DFT results

Ta2CoAl3 in #166, +1% axial strain along [11-20] at fixed cross-section / SevenNet-l3i5 (machine-learned potential) / lowest optical-branch frequency at the BZ center (negative for an imaginary mode): 63.42 cm^-1
CuAu-ordered CuInS2 / GGA-PBEsol / lowest optical-branch frequency at the BZ center (negative for an imaginary mode): 65.37 cm^-1
YScZn2 in Fm-3m / r²SCAN / lowest optical-branch frequency at the BZ center (negative for an imaginary mode): 111.0 cm^-1 / λep: 0.433 / electronic mean free path at T = 300 K: 3.736 nm
Mg2NiGaO6 in #146 / SevenNet-l3i5 (machine-learned potential) / lowest optical-branch frequency at the BZ center (negative for an imaginary mode): 171.8 cm^-1
Cs3AuSeS in #161 / r²SCAN / lowest optical-branch frequency at the BZ center (negative for an imaginary mode): 37.79 cm^-1 / direction-averaged optical dielectric constant: 3.473 / static refractive index n(0) averaged over directions: 1.863 / Δn (ne − no): 0.245
GaAl2PN2 in #156 / GGA-PBEsol / lowest optical-branch frequency at the BZ center (negative for an imaginary mode): 93.07 cm^-1
Sn4ZnTe5 in #139 / PET-OMat-S (machine-learned potential) / lowest optical-branch frequency at the BZ center (negative for an imaginary mode): -86.21 cm^-1
HfGe2 in Cmcm, +1% uniaxial strain along [001] / GGA-PBEsol / lowest optical-branch frequency at the BZ center (negative for an imaginary mode): 74.31 cm^-1
Mg3BN3 in P4/mmm, +3% biaxial strain in the (001) plane / vdW-DF-cx / lowest optical-branch frequency at the BZ center (negative for an imaginary mode): 145.6 cm^-1
KVI3 in P63/mmc / B3LYP (remark: not the ground state) / lowest optical-branch frequency at the BZ center (negative for an imaginary mode): -33.73 cm^-1
Mo2Ru3Ni in #156 / r²SCAN / lowest optical-branch frequency at the BZ center (negative for an imaginary mode): 62.95 cm^-1
SrAg2Se2 in #164 / BLYP / lowest optical-branch frequency at the BZ center (negative for an imaginary mode): 49.84 cm^-1
Ga2AlNSb2 in Imm2 / HSE06 / lowest optical-branch frequency at the BZ center (negative for an imaginary mode): 50.66 cm^-1
Sc2Rh6B in #225 / GGA-PBEsol / lowest optical-branch frequency at the BZ center (negative for an imaginary mode): 122.0 cm^-1 / λep: 0.255 / electronic mean free path at T = 300 K: 9.538 nm
Ti2TaGe6 in #21 / GGA-PBEsol / lowest optical-branch frequency at the BZ center (negative for an imaginary mode): 92.11 cm^-1 / λep: 0.264 / electronic mean free path at T = 300 K: 10.96 nm
stannite-type CuZn2GaSe4 / GGA-PBEsol / lowest optical-branch frequency at the BZ center (negative for an imaginary mode): 65.18 cm^-1 / mean phonon thermal conductivity κph at a temperature of 300 K: 11.07 W/mK / basal-plane (⊥ c) lattice thermal conductivity at T = 300 K: 10.92 W/mK / c-axis κ_lat at 300 K: 11.37 W/mK / isotopically pure lattice thermal conductivity κ_pure at 300 K, averaged over x, y and z: 11.32 W/mK